Calculated properties

ZnGe2Br6 [C2/c, monoclinic] by r2SCAN + spin-orbit coupling => VB spin splitting 0.00 meV, k-linear spin-splitting coefficient of the valence band 0.00 eV Å, energy separation of the spin-split conduction bands 0.00 meV, conduction-band spin-splitting constant α 0.00 eV Å
LiZn2ReN4 [Pmn21, orthorhombic] by r2SCAN + spin-orbit coupling => VB spin splitting 0.00 meV, energy separation of the spin-split conduction bands 7 meV, conduction-band spin-splitting constant α 0.13 eV Å
ordered AgGaTe0.5Se1.5 [C2, monoclinic] by r2SCAN + spin-orbit coupling => VB spin splitting 31 meV, k-linear spin-splitting coefficient of the valence band 0.54 eV Å, energy separation of the spin-split conduction bands 0.00 meV, conduction-band spin-splitting constant α 0.32 eV Å
RuAsP [Pmn21] by r2SCAN + spin-orbit coupling => VB spin splitting 44 meV, energy separation of the spin-split conduction bands 17 meV
RbInIBr [P4/mmm] by r2SCAN + spin-orbit coupling => VB spin splitting 0.00 meV, k-linear spin-splitting coefficient of the valence band 0.00 eV Å, energy separation of the spin-split conduction bands 0.00 meV, conduction-band spin-splitting constant α 0.00 eV Å
Ag2Cd3P10 [R3m, rhombohedral] by r2SCAN + spin-orbit coupling => VB spin splitting 22 meV, energy separation of the spin-split conduction bands 0.00 meV
CsK2In3F12 [R-3m] by r2SCAN + spin-orbit coupling => VB spin splitting 0.00 meV, k-linear spin-splitting coefficient of the valence band 0.00 eV Å, energy separation of the spin-split conduction bands 0.00 meV, conduction-band spin-splitting constant α 0.00 eV Å
K2TlZn2F7 [I4/mmm, tetragonal] by r2SCAN + spin-orbit coupling => VB spin splitting 0.00 meV, k-linear spin-splitting coefficient of the valence band 0.00 eV Å, energy separation of the spin-split conduction bands 0.00 meV, conduction-band spin-splitting constant α 0.00 eV Å
Ga2S3 (gallium(III) sulfide) [P6122, hexagonal] by r2SCAN + spin-orbit coupling => VB spin splitting 0.00 meV, energy separation of the spin-split conduction bands 0.00 meV
C16H12BrNO [P-1, triclinic] by r2SCAN + spin-orbit coupling => VB spin splitting 0.00 meV, k-linear spin-splitting coefficient of the valence band 0.00 eV Å, energy separation of the spin-split conduction bands 0.00 meV, conduction-band spin-splitting constant α 0.00 eV Å
C16H17AlBrNS [P-1, triclinic] by r2SCAN + spin-orbit coupling => VB spin splitting 0.00 meV, k-linear spin-splitting coefficient of the valence band 0.00 eV Å, energy separation of the spin-split conduction bands 0.00 meV, conduction-band spin-splitting constant α 0.00 eV Å
K2PbF4 [Pbam] by r2SCAN + spin-orbit coupling => VB spin splitting 0.00 meV, k-linear spin-splitting coefficient of the valence band 0.00 eV Å, energy separation of the spin-split conduction bands 0.00 meV, conduction-band spin-splitting constant α 0.00 eV Å
AgGe2AsSe6 [C2/c, monoclinic] by r2SCAN + spin-orbit coupling => VB spin splitting 0.00 meV, k-linear spin-splitting coefficient of the valence band 0.00 eV Å, energy separation of the spin-split conduction bands 0.00 meV, conduction-band spin-splitting constant α 0.00 eV Å
CsRb2Ag3Sb2 [R-3m, rhombohedral] by r2SCAN + spin-orbit coupling => VB spin splitting 0.00 meV, k-linear spin-splitting coefficient of the valence band 0.00 eV Å, energy separation of the spin-split conduction bands 0.00 meV, conduction-band spin-splitting constant α 0.00 eV Å
Rb5Tl3O [Cmcm, orthorhombic] by r2SCAN + spin-orbit coupling => VB spin splitting 0.00 meV, k-linear spin-splitting coefficient of the valence band 0.00 eV Å, energy separation of the spin-split conduction bands 0.00 meV, conduction-band spin-splitting constant α 0.00 eV Å
C10H23N2O2PS2 [P-1, triclinic] by r2SCAN + spin-orbit coupling => VB spin splitting 0.00 meV, k-linear spin-splitting coefficient of the valence band 0.00 eV Å, energy separation of the spin-split conduction bands 0.00 meV, conduction-band spin-splitting constant α 0.00 eV Å
Sr7Hf(BO3)6 [R-3, rhombohedral] by r2SCAN + spin-orbit coupling => VB spin splitting 0.00 meV, k-linear spin-splitting coefficient of the valence band 0.00 eV Å, energy separation of the spin-split conduction bands 0.00 meV, conduction-band spin-splitting constant α 0.00 eV Å
CsYMgCl6 [P312] by r2SCAN + spin-orbit coupling => VB spin splitting 0.00 meV, energy separation of the spin-split conduction bands 29 meV
TlY3O6 [R-3, rhombohedral] by r2SCAN + spin-orbit coupling => VB spin splitting 0.00 meV, k-linear spin-splitting coefficient of the valence band 0.00 eV Å, energy separation of the spin-split conduction bands 0.00 meV, conduction-band spin-splitting constant α 0.00 eV Å
RbNaAgCl3 [P21/m, monoclinic] by r2SCAN + spin-orbit coupling => VB spin splitting 0.00 meV, k-linear spin-splitting coefficient of the valence band 0.00 eV Å, energy separation of the spin-split conduction bands 0.00 meV, conduction-band spin-splitting constant α 0.00 eV Å
ScTaO4 (scandium tantalate) [Pnc2, orthorhombic] by r2SCAN + spin-orbit coupling => VB spin splitting 0.00 meV, energy separation of the spin-split conduction bands 22 meV, conduction-band spin-splitting constant α 0.20 eV Å
C24H28B2N16O2Sr [P-1, triclinic] by r2SCAN + spin-orbit coupling => VB spin splitting 0.00 meV, k-linear spin-splitting coefficient of the valence band 0.00 eV Å, energy separation of the spin-split conduction bands 0.00 meV, conduction-band spin-splitting constant α 0.00 eV Å
K6NiSi2O8 [P-1] by r2SCAN + spin-orbit coupling => VB spin splitting 0.00 meV, k-linear spin-splitting coefficient of the valence band 0.00 eV Å, energy separation of the spin-split conduction bands 0.00 meV, conduction-band spin-splitting constant α 0.00 eV Å
Na2Ta2(P2O7)3 [P63/m, hexagonal] by r2SCAN + spin-orbit coupling => VB spin splitting 0.00 meV, k-linear spin-splitting coefficient of the valence band 0.00 eV Å, energy separation of the spin-split conduction bands 0.00 meV, conduction-band spin-splitting constant α 0.00 eV Å